Simulation summary

* Ga2 Ir2 Mn1 Ni1 Ti2 [P-4m2]: r²SCAN resistivity times mean free path along worst axis 47.0 ×10⁻¹⁶ Ω m², spin polarisation of current 23 %
* Si1 Ta1 Zr1 [Pnma]: r²SCAN plasma frequency 3.21 eV, rms Fermi velocity 3.61 ×10⁵ m/s, resistivity times mean free path 18.4 ×10⁻¹⁶ Ω m², lowest plasma frequency 2.58 eV, highest plasma frequency 3.91 eV, resistivity times mean free path along best axis 12.3 ×10⁻¹⁶ Ω m²
* Cu1 Mg2 O8 P2 (010) [P-1], outermost layer half a plane of Cu, subsurface O: r²SCAN filled surface states above valence top 0.38 eV, tensile surface stress averaged over directions 1.1 N/m
* Ga1 Mg3 Sr1 [P2_1/m]: r²SCAN nearest neighbours (Mg–Ga) 2.79 Å, nearest neighbours (Sr–Ga) 3.29 Å
* P2 S6 Zr1 [P4_2/m]: r²SCAN band gap's slope at 300 K (by vibrations at a fixed lattice) -0.43 meV/K, band gap's zero point shift (by vibrations at a fixed lattice) -139 meV, band gap's shift at 300 K (by vibrations at a fixed lattice) -216 meV
* As2 Bi1 Ca1 O8 [I-4]: r²SCAN mean Bader basin volume (Ca) 11.1 Å³, mean Bader basin volume (Bi) 14.9 Å³, mean Bader basin volume (As) 7.0 Å³, mean Bader basin volume (O) 13.0 Å³
* Ge2 Pd8 Te1 [C2/m]: r²SCAN plasma frequency 4.36 eV, rms Fermi velocity 6.03 ×10⁵ m/s, resistivity times mean free path 16.3 ×10⁻¹⁶ Ω m², lowest plasma frequency 3.63 eV, highest plasma frequency 4.78 eV, resistivity times mean free path along best axis 14.4 ×10⁻¹⁶ Ω m²
* Mg4 Ni1 O5 (201) [C2/m], outermost layer half a plane of Ni, subsurface O: r2SCAN+U calculated gap at face 2.90 eV
* amorphous Si49Te51: r2SCAN+rVV10 (remark: a learned potential made the glass; this method failed its lab check; its conductivities tend to be low) Allen-Feldman thermal conductivity (100 K) 0.114 W/(m K), Allen-Feldman thermal conductivity (150 K) 0.124 W/(m K), Allen-Feldman thermal conductivity (200 K) 0.130 W/(m K), Allen-Feldman thermal conductivity (250 K) 0.133 W/(m K), Allen-Feldman thermal conductivity (400 K) 0.138 W/(m K), Allen-Feldman thermal conductivity (500 K) 0.139 W/(m K)
* Ac1 Ge2 Li1 Pd2 [P-3m1]: r²SCAN absorption of a small sphere in water (400 to 700 nm) 26 μm²/μm³, absorption of a small sphere in water (700 to 1350 nm) 7.8 μm²/μm³
* amorphous Si58Mg42 oxide: r2SCAN+rVV10 (remark: a learned potential made the glass) harmonic heat capacity (100 K) 0.273 J/(g K), harmonic heat capacity (150 K) 0.445 J/(g K), harmonic heat capacity (200 K) 0.588 J/(g K), harmonic heat capacity (250 K) 0.702 J/(g K), harmonic heat capacity (300 K) 0.793 J/(g K), harmonic heat capacity (400 K) 0.927 J/(g K)
* CoAu5 [Cmmm]: PBEsol+DMFT (remark: not the ground state) largest lasting moment of a d shell in the paramagnet 1.875 μB, largest instantaneous moment of a d shell 1.955 μB
* NaCuS [P63/mmc]: HSE06 lowest optical phonon at the zone centre (negative if imaginary) 63.04 cm⁻¹
* magnesium fluorosulfate [P-3], electrons in the conduction band: r2SCAN+SOC highest power factor over relaxation time (300 K) 3.2 ×10¹⁰ W/(m K² s), highest power factor over relaxation time (600 K) 9.0 ×10¹⁰ W/(m K² s), highest power factor over relaxation time (900 K) 16 ×10¹⁰ W/(m K² s)
* Sc4Sb3S [Cmmm]: HSE06 (remark: without LO-TO splitting) highest zone-center phonon frequency 269 cm-1
* Sc4PdGa3 [Pmm2], neutral Pd vacancy, 32-atom cell, from the pure elements: r²SCAN formation energy 2.59 eV